Computed values

Task: estimate the HSE06 result for Ba₂GeO₆Zr in Fm3̄m, No. 225.
Answer: unit-cell volume (40 atoms) 524.6 Å³ and volume per atom 13.12 Å³

Q: What does LDA give for GaIn₄N₅ in Imm2, No. 44?
A: The unit cell volume is 287.9 Å³ and the number of atoms in the cell is 20.

Q: What does PBE give for NiPd₂Sb in Pmma, No. 51?
A: The cell volume V (16 atoms) is 248.2 Å³.

Q: What does MACE-MPA-0 (machine-learned potential) give for CHf₂In in R3m, No. 160?
A: The unit cell volume (hexagonal axes, 12 atoms) is 212.7 Å³.

Task: estimate the PBEsol result for Hg3Be5S5Se3 in P3m1.
Answer: volume of the unit cell 302.0 Å³ and number of formula units Z 1

Q: What does r2SCAN give for Ga₅InN₆ in Pmc2₁, No. 26?
A: The cell volume V is 288.0 Å³ and the number of formula units Z is 2.

Q: What does WC give for AgAsCa in P6₃mc, No. 186?
A: The unit-cell volume is 128.6 Å³ and the number of atoms in the cell is 6.

Q: What does revPBE+D3(BJ) give for O₂Sn in I4̄2d, No. 122 (remark: doubtful: it relaxed to a cell whose proportions differ from the given one's by over 8%)?
A: The unit-cell volume (12 atoms) is 248.1 Å³.

Q: What does r2SCAN+rVV10 give for Sr2PbO4-type Cd₂O₄Sn?
A: The cell volume V is 175.7 Å³ and the number of formula units Z is 2.

Task: estimate the r2SCAN+U result for Ac2CrMoO6 in P21/c.
Answer: unit cell volume 263.4 Å³ and number of formula units Z 2

Task: estimate the SevenNet-0 (machine-learned potential) result for InGaAl10N6P6 in P1.
Answer: unit cell volume 371.6 Å³ and number of atoms in the cell 24

Task: estimate the PET-OMat-S (machine-learned potential) result for cubic perovskite BaCrO₃ (remark: not the ground state).
Answer: volume of the unit cell (Z = 1) 63.16 Å³

Task: estimate the PET-OMat-S (machine-learned potential) result for AlGa₅N₄P₂ in Cm, No. 8.
Answer: cell volume V 341.9 Å³ and number of atoms in the cell 24

Q: What does PET-MAD-S 1.6 (machine-learned potential) give for As₄OsRu in P2/m, No. 10?
A: The cell volume (6 atoms) is 102.7 Å³.

Task: estimate the PET-OMat-S (machine-learned potential) result for MgMn2Hg2Te5 in Cm.
Answer: volume of the conventional unit cell 683.5 Å³, number of formula units Z 2 and volume per atom 34.17 Å³

Q: What does SOGGA11 give for pyrite-type O₂Si?
A: The unit-cell volume is 86.57 Å³ and the number of atoms in the cell is 12.

Task: estimate the PBEsol result for Ca₂CdO₄Zn in I4̄2m, No. 121.
Answer: unit cell volume 242.2 Å³ and number of formula units Z 2

Task: estimate the r2SCAN+rVV10 result for C₃₆H₃₆Fe₂O₂S₂Sn in P1, No. 1.
Answer: unit-cell volume 753.7 Å³ and number of atoms in the cell 79

Task: estimate the PBEsol result for HfO₈PbZr₂ in I4̄2m, No. 121.
Answer: volume of the unit cell 276.8 Å³ and number of formula units Z 2

Task: estimate the AM05 result for AlAs₄In₃ in Pmm2, No. 25.
Answer: unit cell volume (8 atoms) 217.2 Å³

Task: estimate the r2SCAN+rVV10 result for B₄GaN₄ in P6̄m2, No. 187.
Answer: volume of the unit cell 296.7 Å³ and number of formula units Z 3

Task: estimate the r2SCAN result for Y2Ag3Al5 in Ibam.
Answer: unit cell volume 786.8 Å³, number of formula units Z 4 and volume per atom 19.67 Å³

Q: What does r2SCAN give for OZn in Cmcm, No. 63?
A: The unit cell volume (Z = 8) is 167.0 Å³ and the volume per atom is 10.44 Å³.

Task: estimate the rVV10 result for B₂C₂HgIn in P3̄m1, No. 164.
Answer: cell volume (Z = 1) 79.65 Å³ and volume per atom 13.28 Å³